Crystal; Space group; Case; Method; Remark; Result; expt.
Nb4C2SeSTe2; Cm; +1.5% biaxial strain in the (100) plane, other dimensions held; r2SCAN+D3(BJ); -; computed band-gap energy 0.00 eV; -
orthorhombic barium metaniobate; C222_1; V_O, 8c position, (x, y, z) = (-0.0, 0.16, 0.61), growth chemical potentials minimizing the defect's E_form; r2SCAN with HSE06 band edges; "further charges may be stable; The perfect crystal gains by a distortion that a defect or a carrier set off in another calculation, so it is probably unstable at 0 K, and these numbers are for the undistorted form"; "E_f(q = +2, EF = E_VBM) -6.89 eV; E_f(q = +1, EF = E_VBM) -2.93 eV"; -
antifluorite Li2Te; Fm-3m; -; SCAN; -; formation energy per atom -1.16 eV atom⁻¹; formation enthalpy -85 kcal/mol (298 K)
HgPdPr; P-62m; -; r2SCAN meta-GGA; -; "ε2^inter(3 eV) 14; ε2^inter(5 eV) 5.7"; -
Mg(0001) (P6_3/mmc) covered by Co2FeAl(111) (Fm-3m); -; -; r2SCAN+rVV10; -; "ideal work of separation 2.67 J/m²; minimum distance across the interface d_min 2.48 Å; work function difference (Co2FeAl minus Mg) 0.319 eV"; -
Sc2YTe (023) surface; Cmcm; -; r2SCAN+rVV10; -; WF 3.33 eV; -
O-terminated diamond(110)/Mo3Si interface; -; -; r2SCAN with HSE06 band edges; this method failed its lab check; "electron injection barrier 2.94 eV; hole injection barrier 2.36 eV"; -
GdLiRb2Cl6; Fm-3m; -; r2SCAN+rVV10 shifted to the HSE06 gap; -; "long-wavelength refractive index 1.65; high-frequency relative permittivity 2.73; real part of the complex refractive index at 589 nm 1.67; constringence 53; photon energy at which the direct absorption coefficient reaches 1 μm⁻¹ 6.23 eV; computed absorption onset energy minus bandgap 0.08 eV"; -
SnGaMg5; P4/mmm; neutral V_Mg (14-fold site), 28-atom simulation cell, with respect to the elemental phases; r2SCAN meta-GGA; -; ΔEf -0.15 eV; -
2H-molybdenum disulfide; P6_3/mmc; nearest-neighbor N_S–Re_Mo pair; HSE06 hybrid DFT; -; net spin magnetic moment ms at defect charge 0 0 Bohr magnetons; -
VTlBr4; C2/m; -; r2SCAN+U+rVV10; -; computed band-gap energy 0.80 eV; -
DySm2Tl3S6; C2/m; -; r2SCAN+rVV10; 4f levels left out; "convex hull distance ΔE_hull 1 meV/atom; density ρ 6.64 g cm⁻³; formation energy with SOC -1.681 eV atom⁻¹"; -
Nb2P4O15; P2_1; O_i; r2SCAN with HSE06 band edges; further charges may be stable; "unpaired-spin count for q = +3 1; unpaired-spin count for q = +1 1; unpaired-spin count for q = 0 0.00; unpaired-spin count for q = -2 0.00"; -
SrSeO4; P21/c; interstitial H, in equilibrium with the phases into which the crystal would decompose; r2SCAN with HSE06 band edges; -; "E_f(q = +1, EF = E_VBM) -1.84 eV; E_f(q = 0, EF = E_VBM) 1.55 eV; E_f(q = -1, EF = E_VBM) 5.01 eV"; -
Pt6Pd5Co; Immm; -; r2SCAN meta-GGA; -; "plasma frequency 5.25 eV; √⟨v_F²⟩ 3.61 ×10⁵ m/s; resistivity–mean free path product (ρλ) 7.94 ×10⁻¹⁶ Ω m²; minimum plasma frequency 4.98 eV; maximum plasma frequency 5.56 eV; resistivity × MFP along the best axis 7.14 ×10⁻¹⁶ Ω m²"; -
ZnTa2O6; P42/mnm; N on O's site, site 4f at 0.31 0.31 0; r2SCAN with HSE06 band edges; -; "ε(+/0) − Ev 0.98 eV; Ec − ε(+/0) 3.49 eV; ε(0/-) − Ev 1.45 eV; Ec − ε(0/-) 3.02 eV"; -
melilite-type Be2Dy2GeO7 (101) surface; -; BeO (out of BeO2) termination above O (out of BeO2) and DyO, from the bulk band edges; HSE06 hybrid DFT; 4f levels left out; surface IP 8.25 eV; -
D03-ordered triiron aluminide; -; +2.4% biaxial strain parallel to (111); PET-OMat-S (machine-learned potential); -; "strain energy per atom 13.44 meV/atom; mean in-plane stress σ∥ (positive = tensile) 7.279 GPa"; -
rock-salt cerium phosphide; -; -; r2SCAN+rVV10; -; "reflectance at 450 nm 37 %; reflectance at 550 nm 38 %; reflectance at 633 nm 36 %; reflectance at 650 nm 35 %"; -
Mn4P6ON12; I-43m; -; r2SCAN meta-GGA; -; ΘCW -334 K; -
Ga8Ag3; Pm-3m; -; r2SCAN meta-GGA; -; "Ag 4d partial density of states at the Fermi level per eV per Ag atom 0.064; Ga 4s partial density of states at the Fermi level per eV per Ga atom 0.069; Ga 4p partial density of states at the Fermi level per eV per Ga atom 0.32"; -
MnP-type molybdenum monoarsenide; -; -; r2SCAN meta-GGA; -; "average Bader volume of Mo 14.6 Å^3; average Bader volume of As 17.9 Å^3"; -
Ga9Ag2Y3; Immm; -; r2SCAN meta-GGA; -; "⟨q_Bader⟩(Y) 1.61 e; ⟨q_Bader⟩(Ag) -0.62 e; ⟨q_Bader⟩(Ga) -0.40 e"; -
Al3KCs2F12; R-3m; -; r2SCAN meta-GGA; -; "electron effective mass mn* (density of states) 0.50 mₑ; NC (300 K) 8.8e+18 cm^-3; energy distance from the lowest conduction band to the next 1.76 eV; hole eff. mass 18 mₑ; DOS effective mass m*_DOS (holes) 28 mₑ; NV (300 K) 3.7e+21 cm^-3"; -
NaAuPo; Pnma; -; r2SCAN+rVV10; -; formation energy per atom -0.43 eV atom⁻¹; -
wurtzite GaN; P63mc; Co on Ga's site; HSE06 hybrid DFT; -; "E_ZPL (electron capture, initial charge 0) 1.74 eV; Franck–Condon relaxation energy on electron trapping by the 0 charge state 0.50 eV; mean phonon energy Eph for capture of an electron by the 0 charge state 77 meV; Huang–Rhys factor (lower bound) for electron capture in the 0 charge state 6.4; classical activation energy for non-radiative electron capture by a centre of charge 0 0.77 eV; emission peak energy for radiative electron capture in charge state 0 1.24 eV"; -
Rh4LaBa2Sb3; P-4m2; -; r2SCAN meta-GGA; -; "nearest-neighbour bond length d(Rh–Sb) 2.67 Å; nearest-neighbour bond length d(La–Rh) 2.79 Å; nearest-neighbour bond length d(Ba–Rh) 3.50 Å"; -
Sn2WMo2S10; Cm; sheet, 2 layers; rVV10; -; surface electron affinity (EA) 5.70 eV; -
RuFe4Mn; F-43m; -; r2SCAN meta-GGA; -; "manganese site moment -4.00 Bohr magnetons; iron site moment 2.69 Bohr magnetons; ruthenium site moment 0.88 Bohr magnetons"; -
C8H24AsGaSi2; P-1; -; r2SCAN+rVV10; -; "electron effective mass mn* (density of states) 0.52 mₑ; NC (300 K) 9.4e+18 cm^-3; energy distance from the lowest conduction band to the next 0.27 eV; hole eff. mass 16 mₑ; DOS effective mass m*_DOS (holes) 9.0 mₑ; NV (300 K) 6.8e+20 cm^-3"; -
Lu2BaO4; Fd-3m; -; DFT (PBEsol); without LO-TO splitting; highest phonon wavenumber at q = 0 (without LO–TO splitting) 581 cm^-1; -
Al3Ir2NiY3; P-62m; -; r2SCAN meta-GGA; -; volume per atom 18.6 Å³ per atom; -